{"formula": "ilmenite-type zinc tin trioxide", "sg": "R-3, no. 148", "case": "Zn-on-Sn antisite, in the growth that favours it most", "xc": "r²SCAN with HSE06 band edges", "formation energy with Fermi level at valence band top (charge +1) [eV]": 3.17, "formation energy with Fermi level at valence band top (charge -1) [eV]": 4.52, "formation energy with Fermi level at valence band top (charge -2) [eV]": 6.31}
{"formula": "monoclinic Ca2Ta2O7 (calcium pyrotantalate)", "sg": "C2/m, no. 12", "case": "Nd incorporated on the Ca sublattice, in the growth that favours it most", "xc": "r²SCAN with HSE06 band edges", "formation energy with Fermi level at valence band top (charge +1) [eV]": -3.96, "formation energy with Fermi level at valence band top (charge 0) [eV]": 1.10, "formation energy with Fermi level at valence band top (charge -1) [eV]": 7.02}
{"formula": "α-silver gallate", "case": "Si incorporated on the Ga sublattice, in equilibrium with the phases into which the crystal would decompose", "xc": "r²SCAN with HSE06 band edges", "remark": "further charges may be stable", "formation energy with Fermi level at valence band top (charge +1) [eV]": -0.12, "formation energy with Fermi level at valence band top (charge 0) [eV]": 1.85}
{"formula": "trigonal SnB2O3F2", "sg": "P31m, no. 157", "case": "In incorporated on the Sn sublattice, in the growth that favours it most", "xc": "r²SCAN+rVV10 with HSE06 band edges", "formation energy with Fermi level at valence band top (charge +1) [eV]": -0.55, "formation energy with Fermi level at valence band top (charge 0) [eV]": 0.68, "formation energy with Fermi level at valence band top (charge -1) [eV]": 3.28}